Simulation summary

tetragonal FeGeIrRh [#119] by r²SCAN -> volume of the conventional unit cell (Z = 2) 109.0 Å³
Ca2Os2O7 [P3121] by r²SCAN -> unit-cell volume 807.8 Å³, number of formula units Z 6
rhombohedral AlScTe3 [#148] by r²SCAN -> unit cell volume (hexagonal axes, Z = 6) 859.9 Å³
cubic Ba2CaO6Te [#225] by r²SCAN -> volume of the conventional unit cell (40 atoms) 594.8 Å³, volume per atom 14.87 Å³
monoclinic BiIn2S6Sb [#6] by PET-OMat-S (machine-learned potential) -> unit cell volume (Z = 1) 260.0 Å³, volume per atom 26.00 Å³
BaSrAuGe3 [Fmmm] by r²SCAN -> cell volume 1272 Å³, number of atoms in the cell 48
rhombohedral C2TaZr [#166] by r²SCAN -> conventional cell volume (hexagonal axes) 143.8 Å³, number of atoms in the cell 12
trigonal Al6Cu3Rh [#156] by AM05 -> unit cell volume (Z = 1) 147.2 Å³
Hf3WN6 [Cmc21] by GGA-PBEsol -> volume of the conventional unit cell (40 atoms) 477.6 Å³
cubic CoFeGaSi [#216] by r²SCAN -> conventional cell volume (Z = 4) 173.2 Å³, volume per atom 10.83 Å³
hexagonal CsMo2N10Ta7 [#187] by r2SCAN+rVV10 -> cell volume V (20 atoms) 226.0 Å³
tetragonal AlIr2Mn [#123] by r²SCAN -> unit cell volume 55.05 Å³, number of formula units Z 1